Calculated properties

With DFT-r2SCAN, we obtain for Na_i in a-Si2N2O (site-averaged) (remark: the same calculation in HSE06 failed its lab check in oxides; a learned potential made the glass) a (0/+1) defect level above the top of the valence band of 2.82 eV.

Calculations on O vacancy in Ruddlesden-Popper SrLa2Al2O7 [I4/mmm] (site 2b at 0 0 0.5) with r2SCAN with HSE06 band edges (remark: further charges may be stable) yield a (+1/+2) defect level above the top of the valence band of 3.64 eV, a (+1/+2) defect level below the bottom of the conduction band of 0.74 eV, a (0/+1) defect level above the top of the valence band of 4.19 eV and a (0/+1) defect level below the bottom of the conduction band of 0.19 eV.

With r2SCAN with HSE06 band edges, we obtain for Mg_Te in Sr2MgTeO6 [C2/m] (remark: further charges may be stable) a (−2/−1) defect level above the top of the valence band of 1.93 eV, a (−2/−1) defect level below the bottom of the conduction band of 2.66 eV, a (−4/−3) defect level above the top of the valence band of 2.85 eV and a (−4/−3) defect level below the bottom of the conduction band of 1.74 eV.

With r2SCAN with HSE06 band edges, we obtain for In_Si in MnAlSi [I4mm] a (−1/0) defect level above the top of the valence band of 0.01 eV and a (−1/0) defect level below the bottom of the conduction band of 2.03 eV.

With r2SCAN with HSE06 band edges, we obtain for N_Zn in Zn2GaPN4 [I-4] (position 2a, x/a = 0, y/b = 0, z/c = 0) (remark: further charges may be stable) a (0/+1) defect level above the top of the valence band of 1.53 eV, a (0/+1) defect level below the bottom of the conduction band of 2.35 eV, a (−1/0) defect level above the top of the valence band of 2.67 eV and a (−1/0) defect level below the bottom of the conduction band of 1.21 eV.

Calculations on F_i in BaTiF6 [R-3m] with DFT-HSE06 yield a (0/+1) defect level above the top of the valence band of 1.42 eV, a (0/+1) defect level below the bottom of the conduction band of 5.30 eV, a (−1/0) defect level above the top of the valence band of 2.35 eV and a (−1/0) defect level below the bottom of the conduction band of 4.36 eV.

With r2SCAN+rVV10 with HSE06 band edges, we obtain for V_Ag in Ag2HgSnTe2S2 [C2] a (−1/0) defect level above the top of the valence band of 0.12 eV and a (−1/0) defect level below the bottom of the conduction band of 0.53 eV.

With DFT-HSE06, we obtain for Li_Ca in CaMg2Bi2 [P-3m1] a (−1/0) defect level above the top of the valence band of 0.01 eV and a (−1/0) defect level below the bottom of the conduction band of 1.10 eV.

Calculations on N_Se in ScInSe2 [R3m] (position 3a, x/a = 0, y/b = 0, z/c = 0.6) with r2SCAN+rVV10 with HSE06 band edges yield a (−1/0) defect level above the top of the valence band of 0.00 eV and a (−1/0) defect level below the bottom of the conduction band of 0.39 eV.

With DFT-r2SCAN, we obtain for B on Si's site next to B on Si's site in 3C-SiC [F-43m] a (−1/0) defect level above the top of the valence band of 0.66 eV and a (−2/−1) defect level above the top of the valence band of 0.89 eV.

Calculations on K_Ba in Ba2NdSbO6 [R-3] with DFT-HSE06 (remark: further charges may be stable; 4f levels left out) yield a (−1/+1) defect level above the top of the valence band of 0.57 eV and a (−1/+1) defect level below the bottom of the conduction band of 5.16 eV.

Calculations on V_O in CaGeO3 [P-1] (Wyck. 2i, x/a = 0.36, y/b = 0.88, z/c = 0.62) with r2SCAN with HSE06 band edges (remark: further charges may be stable) yield a (0/+2) defect level above the top of the valence band of 2.19 eV and a (0/+2) defect level below the bottom of the conduction band of 3.04 eV.

Calculations on Se on Cd's site in Mg2Cd3Se5 [I-4m2] (site 2a at 0 0 0) with DFT-HSE06 (remark: further charges may be stable) yield a (+1/+2) defect level above the top of the valence band of 0.28 eV, a (+1/+2) defect level below the bottom of the conduction band of 1.97 eV, a (0/+1) defect level above the top of the valence band of 0.61 eV, a (0/+1) defect level below the bottom of the conduction band of 1.64 eV, a (−2/0) defect level above the top of the valence band of 1.93 eV and a (−2/0) defect level below the bottom of the conduction band of 0.32 eV.

With PBE0, we obtain for In_Zr in monoclinic ZrO2 [P2_1/c] a (−1/0) defect level above the top of the valence band of 0.97 eV.

With DFT-HSE06, we obtain for V_Zr in Zr3O3N2 [Cmcm] (Wyckoff position 4c at (0, 0.19, 0.25)) a (+1/+2) defect level above the top of the valence band of 1.69 eV, a (+1/+2) defect level below the bottom of the conduction band of 2.39 eV, a (0/+1) defect level above the top of the valence band of 1.93 eV, a (0/+1) defect level below the bottom of the conduction band of 2.15 eV, a (−4/0) defect level above the top of the valence band of 2.36 eV and a (−4/0) defect level below the bottom of the conduction band of 1.72 eV.

Calculations on N vacancy in GaAlN2 [I-42d] with r2SCAN with HSE06 band edges yield a (−1/0) defect level above the top of the valence band of 3.92 eV and a (−1/0) defect level below the bottom of the conduction band of 0.31 eV.

With DFT-HSE06, we obtain for Se vacancy in Be4Te3Se [P-4m2] a (+1/+2) defect level above the top of the valence band of 1.44 eV, a (+1/+2) defect level below the bottom of the conduction band of 1.19 eV, a (0/+1) defect level above the top of the valence band of 1.60 eV, a (0/+1) defect level below the bottom of the conduction band of 1.03 eV, a (−2/0) defect level above the top of the valence band of 2.11 eV and a (−2/0) defect level below the bottom of the conduction band of 0.51 eV.

Calculations on La_Sr in Sr2ScGaO5 [Ima2] with r2SCAN with HSE06 band edges yield a (−1/+1) defect level above the top of the valence band of 3.80 eV and a (−1/+1) defect level below the bottom of the conduction band of 0.71 eV.

Calculations on Se_Cl in heidornite (Na2Ca3B5O8(SO4)2(OH)2Cl) with r2SCAN with HSE06 band edges yield a (+2/+3) defect level above the top of the valence band of 1.14 eV, a (+2/+3) defect level below the bottom of the conduction band of 6.37 eV, a (−1/0) defect level above the top of the valence band of 3.23 eV and a (−1/0) defect level below the bottom of the conduction band of 4.28 eV.

With r2SCAN with HSE06 band edges, we obtain for N on S's site in Ba2Cu2Cd2S5 [C2/m] (site 4i at 0.13 0 0.44) a (0/+1) defect level above the top of the valence band of 0.31 eV, a (0/+1) defect level below the bottom of the conduction band of 1.88 eV, a (−1/0) defect level above the top of the valence band of 0.69 eV and a (−1/0) defect level below the bottom of the conduction band of 1.50 eV.

With DFT-HSE06, we obtain for a vanadium-on-Zr substitution in Ruddlesden-Popper Ba2ZrS4 (remark: The perfect crystal gains by a distortion that a defect or a carrier set off in another calculation, so it is probably unstable at 0 K, and these numbers are for the undistorted form) a (0/+1) defect level above the top of the valence band of 0.21 eV, a (0/+1) defect level below the bottom of the conduction band of 1.15 eV, a (−1/0) defect level above the top of the valence band of 0.67 eV and a (−1/0) defect level below the bottom of the conduction band of 0.68 eV.

With r2SCAN+rVV10 with HSE06 band edges, we obtain for N_S in BaGeSiS4 [P2_1/m] (Wyckoff 4f, x = 0.29, y = 0.5, z = 0.59) a (−1/0) defect level above the top of the valence band of 1.16 eV and a (−1/0) defect level below the bottom of the conduction band of 2.24 eV.

Calculations on Si vacancy in Ca4SiN4 [P21/c] with DFT-HSE06 yield a (−2/−1) defect level above the top of the valence band of 2.17 eV and a (−2/−1) defect level below the bottom of the conduction band of 0.30 eV.

Calculations on In on S's site in In2S3 [I41/amd] (site 16h at 0 0.01 0.08) with r2SCAN with HSE06 band edges (remark: further charges may be stable) yield a (+2/+3) defect level above the top of the valence band of 1.72 eV, a (+2/+3) defect level below the bottom of the conduction band of 0.15 eV, a (+1/+2) defect level above the top of the valence band of 1.80 eV, a (+1/+2) defect level below the bottom of the conduction band of 0.07 eV, a (0/+1) defect level above the top of the valence band of 1.85 eV and a (0/+1) defect level below the bottom of the conduction band of 0.02 eV.

With r2SCAN with HSE06 band edges, we obtain for Mn on Mg's site in CaMg(AsO4)F [C2/c] a (+1/+2) defect level above the top of the valence band of 1.84 eV, a (+1/+2) defect level below the bottom of the conduction band of 4.47 eV, a (0/+1) defect level above the top of the valence band of 3.10 eV and a (0/+1) defect level below the bottom of the conduction band of 3.21 eV.

Calculations on S on Br's site in WOBr4 [I4] with DD-RSH-CAM (remark: further charges may be stable) yield a (+1/+3) defect level above the top of the valence band of 0.53 eV, a (+1/+3) defect level below the bottom of the conduction band of 1.74 eV, a (−1/+1) defect level above the top of the valence band of 1.58 eV and a (−1/+1) defect level below the bottom of the conduction band of 0.69 eV.

With r2SCAN with HSE06 band edges, we obtain for interstitial H in GaAl2N3 [Cc] a (−1/+1) defect level above the top of the valence band of 2.99 eV and a (−1/+1) defect level below the bottom of the conduction band of 1.57 eV.

With DFT-HSE06, we obtain for H_i in 15R-ZnS a (−1/+1) defect level above the top of the valence band of 2.20 eV and a (−1/+1) defect level below the bottom of the conduction band of 1.22 eV.

Calculations on the (Fe_Ga + V_N) complex in alpha-GaN with DFT-HSE06 yield a (+2/+3) defect level above the top of the valence band of 0.15 eV, a (+2/+3) defect level below the bottom of the conduction band of 3.05 eV, a (+1/+2) defect level above the top of the valence band of 0.71 eV, a (+1/+2) defect level below the bottom of the conduction band of 2.49 eV, a (0/+1) defect level above the top of the valence band of 1.54 eV and a (0/+1) defect level below the bottom of the conduction band of 1.65 eV.

Calculations on interstitial O in scheelite-type SrMoO4 [I41/a] with DFT-HSE06 (remark: further charges may be stable) yield a (0/+1) defect level above the top of the valence band of 1.17 eV, a (0/+1) defect level below the bottom of the conduction band of 4.07 eV, a (−1/0) defect level above the top of the valence band of 3.50 eV, a (−1/0) defect level below the bottom of the conduction band of 1.74 eV, a (−2/−1) defect level above the top of the valence band of 3.54 eV and a (−2/−1) defect level below the bottom of the conduction band of 1.70 eV.

Calculations on N_O in RbSmO2 [R-3m] with r2SCAN with HSE06 band edges (remark: 4f levels left out) yield a (0/+1) defect level above the top of the valence band of 1.46 eV and a (0/+1) defect level below the bottom of the conduction band of 3.47 eV.

With DFT-HSE06, we obtain for Ga vacancy in ScGa3N4 [Cm] (site 2a at 0.5 0 0.49) (remark: further charges may be stable) a (−2/−1) defect level above the top of the valence band of 1.73 eV, a (−2/−1) defect level below the bottom of the conduction band of 1.66 eV, a (−3/−2) defect level above the top of the valence band of 2.11 eV and a (−3/−2) defect level below the bottom of the conduction band of 1.28 eV.